First-principles data

Task: estimate the HSE06 + spin-orbit coupling result for hole carriers in aluminum antimonide (space group P42/mnm).
Answer: Seebeck coefficient at 300 K and a carrier concentration of 1e+18 cm⁻³ 369 uV/K, Seebeck coefficient at 300 K and a carrier concentration of 1e+19 cm⁻³ 193 uV/K, Seebeck coefficient at 300 K and a carrier concentration of 1e+20 cm⁻³ 90 uV/K and Seebeck coefficient at 300 K and a carrier concentration of 1e+21 cm⁻³ 28 uV/K

Q: What does r2SCAN + spin-orbit coupling give for hole carriers in tetradymite (Bi2Te2S) (space group R-3m) (remark: The undoped crystal's own electrons and holes change the coefficient by 10 μV/K or more up to 10¹⁸ per cm³ at 300 K, up to 10¹⁹ at 600 K and up to 10²⁰ at 900 K, and the second set's often at heavier doping and lower temperature too. Those values, of which some even have their sign reversed, hang on the gap, and on giving electrons and holes the same relaxation time. r2SCAN usually makes a gap too narrow. HSE06 gives these bands a gap of 0.18 eV)?
A: The Seebeck coefficient at 300 K and a carrier concentration of 1e+18 cm⁻³ is 388 uV/K, the Seebeck coefficient at 300 K and a carrier concentration of 1e+19 cm⁻³ is 277 uV/K, the Seebeck coefficient at 300 K and a carrier concentration of 1e+20 cm⁻³ is 126 uV/K and the Seebeck coefficient at 300 K and a carrier concentration of 1e+21 cm⁻³ is 40 uV/K.

Q: What does r2SCAN + spin-orbit coupling give for electrons in Rb3Sb2Br9 (space group P-3m1)?
A: The Seebeck coefficient at 300 K and a carrier concentration of 1e+18 cm⁻³ is -569 uV/K, the Seebeck coefficient at 300 K and a carrier concentration of 1e+19 cm⁻³ is -372 uV/K, the Seebeck coefficient at 300 K and a carrier concentration of 1e+20 cm⁻³ is -183 uV/K and the Seebeck coefficient at 300 K and a carrier concentration of 1e+21 cm⁻³ is -34 uV/K.

Task: estimate the HSE06 + spin-orbit coupling result for electrons in Ba2P2TeO9 (space group P-1).
Answer: Seebeck coefficient at 300 K and a carrier concentration of 1e+18 cm⁻³ -604 uV/K, Seebeck coefficient at 300 K and a carrier concentration of 1e+19 cm⁻³ -406 uV/K, Seebeck coefficient at 300 K and a carrier concentration of 1e+20 cm⁻³ -209 uV/K and Seebeck coefficient at 300 K and a carrier concentration of 1e+21 cm⁻³ -42 uV/K

Task: estimate the HSE06 + spin-orbit coupling result for hole carriers in MgSnTe2 (space group R-3m).
Answer: Seebeck coefficient at 300 K and a carrier concentration of 1e+18 cm⁻³ -65 uV/K, Seebeck coefficient at 300 K and a carrier concentration of 1e+19 cm⁻³ 12 uV/K and Seebeck coefficient at 300 K and a carrier concentration of 1e+20 cm⁻³ 42 uV/K

Q: What does HSE06 + spin-orbit coupling give for hole carriers in Ba2Ca2As2O (space group I4/mmm)?
A: The Seebeck coefficient at 300 K and a carrier concentration of 1e+18 cm⁻³ is 375 uV/K, the Seebeck coefficient at 300 K and a carrier concentration of 1e+19 cm⁻³ is 189 uV/K and the Seebeck coefficient at 300 K and a carrier concentration of 1e+20 cm⁻³ is 65 uV/K.

Q: What does r2SCAN + spin-orbit coupling give for hole carriers in RbKS (space group Pnma)?
A: The Seebeck coefficient at 300 K and a carrier concentration of 1e+18 cm⁻³ is 653 uV/K, the Seebeck coefficient at 300 K and a carrier concentration of 1e+19 cm⁻³ is 455 uV/K, the Seebeck coefficient at 300 K and a carrier concentration of 1e+20 cm⁻³ is 265 uV/K and the Seebeck coefficient at 300 K and a carrier concentration of 1e+21 cm⁻³ is 116 uV/K.

Task: estimate the HSE06 + spin-orbit coupling result for conduction-band electrons in Cu2ZnSiTe2S2 (space group C2).
Answer: Seebeck coefficient at 300 K and a carrier concentration of 1e+18 cm⁻³ -323 uV/K, Seebeck coefficient at 300 K and a carrier concentration of 1e+19 cm⁻³ -173 uV/K, Seebeck coefficient at 300 K and a carrier concentration of 1e+20 cm⁻³ -78 uV/K and Seebeck coefficient at 300 K and a carrier concentration of 1e+21 cm⁻³ -31 uV/K

Q: What does HSE06 + spin-orbit coupling give for electrons in KC3O5N4H (space group P-1) (remark: The electrons are so heavy that they may hop rather than move in bands, which the calculation assumes)?
A: The Seebeck coefficient at 300 K and a carrier concentration of 1e+18 cm⁻³ is -749 uV/K, the Seebeck coefficient at 300 K and a carrier concentration of 1e+19 cm⁻³ is -550 uV/K, the Seebeck coefficient at 300 K and a carrier concentration of 1e+20 cm⁻³ is -352 uV/K and the Seebeck coefficient at 300 K and a carrier concentration of 1e+21 cm⁻³ is -157 uV/K.

Q: What does r2SCAN + spin-orbit coupling give for holes in SrAg2SnSe4 (space group I222) (remark: The undoped crystal's own electrons and holes change the coefficient by 10 μV/K or more up to 10¹⁸ per cm³ at 300 K, up to 10¹⁹ at 600 K and up to 10¹⁹ at 900 K, and the second set's often at heavier doping and lower temperature too. Those values hang on the gap, and on giving electrons and holes the same relaxation time. r2SCAN usually makes a gap too narrow. HSE06 gives these bands a gap of 0.62 eV)?
A: The Seebeck coefficient at 300 K and a carrier concentration of 1e+18 cm⁻³ is 356 uV/K, the Seebeck coefficient at 300 K and a carrier concentration of 1e+19 cm⁻³ is 185 uV/K and the Seebeck coefficient at 300 K and a carrier concentration of 1e+20 cm⁻³ is 56 uV/K.

Q: What does r2SCAN + spin-orbit coupling give for conduction-band electrons in SrCu2SiSe4 (space group I222) (remark: The undoped crystal's own electrons and holes change the coefficient by 10 μV/K or more up to 10¹⁸ per cm³ at 900 K, and the second set's often at heavier doping and lower temperature too. Those values hang on the gap, and on giving electrons and holes the same relaxation time. r2SCAN usually makes a gap too narrow. HSE06 gives these bands a gap of 1.31 eV)?
A: The Seebeck coefficient at 300 K and a carrier concentration of 1e+18 cm⁻³ is -374 uV/K, the Seebeck coefficient at 300 K and a carrier concentration of 1e+19 cm⁻³ is -186 uV/K and the Seebeck coefficient at 300 K and a carrier concentration of 1e+20 cm⁻³ is -56 uV/K.

Q: What does r2SCAN + spin-orbit coupling give for hole carriers in Pb7SnTe8 (space group Fm-3m) (remark: The undoped crystal's own electrons and holes change the coefficient by 10 μV/K or more up to 10¹⁹ per cm³ at 300 K, up to 10¹⁹ at 600 K and up to 10²⁰ at 900 K, and the second set's often at heavier doping and lower temperature too. Those values, of which some even have their sign reversed, hang on the overlap, and on giving electrons and holes the same relaxation time. r2SCAN can close a real gap. HSE06 gives these bands no gap)?
A: The Seebeck coefficient at 300 K and a carrier concentration of 1e+18 cm⁻³ is -19 uV/K, the Seebeck coefficient at 300 K and a carrier concentration of 1e+19 cm⁻³ is 76 uV/K, the Seebeck coefficient at 300 K and a carrier concentration of 1e+20 cm⁻³ is 141 uV/K and the Seebeck coefficient at 300 K and a carrier concentration of 1e+21 cm⁻³ is 41 uV/K.

Q: What does r2SCAN + spin-orbit coupling give for conduction-band electrons in LiBa2ReN4 (space group P21/m)?
A: The Seebeck coefficient at 300 K and a carrier concentration of 1e+18 cm⁻³ is -484 uV/K, the Seebeck coefficient at 300 K and a carrier concentration of 1e+19 cm⁻³ is -288 uV/K, the Seebeck coefficient at 300 K and a carrier concentration of 1e+20 cm⁻³ is -115 uV/K and the Seebeck coefficient at 300 K and a carrier concentration of 1e+21 cm⁻³ is -24 uV/K.

Q: What does r2SCAN + spin-orbit coupling give for conduction-band electrons in olivine-type calcium thiosilicate?
A: The Seebeck coefficient at 300 K and a carrier concentration of 1e+18 cm⁻³ is -575 uV/K, the Seebeck coefficient at 300 K and a carrier concentration of 1e+19 cm⁻³ is -377 uV/K, the Seebeck coefficient at 300 K and a carrier concentration of 1e+20 cm⁻³ is -183 uV/K and the Seebeck coefficient at 300 K and a carrier concentration of 1e+21 cm⁻³ is -37 uV/K.

Q: What does r2SCAN + spin-orbit coupling give for conduction-band electrons in BaIn2 (space group Imma) (remark: The undoped crystal's own electrons and holes change the coefficient by 10 μV/K or more up to 10²⁰ per cm³ at 300 K, up to 10²¹ at 600 K and up to 10²¹ at 900 K, and the second set's often at heavier doping and lower temperature too. Those values, of which some even have their sign reversed, hang on the overlap, and on giving electrons and holes the same relaxation time. r2SCAN can close a real gap. HSE06 gives these bands no gap)?
A: The Seebeck coefficient at 300 K and a carrier concentration of 1e+18 cm⁻³ is 1 uV/K, the Seebeck coefficient at 300 K and a carrier concentration of 1e+19 cm⁻³ is 1 uV/K, the Seebeck coefficient at 300 K and a carrier concentration of 1e+20 cm⁻³ is 1 uV/K and the Seebeck coefficient at 300 K and a carrier concentration of 1e+21 cm⁻³ is -3 uV/K.

Q: What does r2SCAN + spin-orbit coupling give for conduction-band electrons in W2MoSe4S2 (space group P3m1) (remark: The undoped crystal's own electrons and holes change the coefficient by 10 μV/K or more up to 10¹⁸ per cm³ at 600 K and up to 10¹⁹ at 900 K, and the second set's often at heavier doping and lower temperature too. Those values hang on the gap, and on giving electrons and holes the same relaxation time. r2SCAN usually makes a gap too narrow. HSE06 gives these bands a gap of 0.84 eV)?
A: The Seebeck coefficient at 300 K and a carrier concentration of 1e+18 cm⁻³ is -464 uV/K, the Seebeck coefficient at 300 K and a carrier concentration of 1e+19 cm⁻³ is -266 uV/K, the Seebeck coefficient at 300 K and a carrier concentration of 1e+20 cm⁻³ is -82 uV/K and the Seebeck coefficient at 300 K and a carrier concentration of 1e+21 cm⁻³ is -38 uV/K.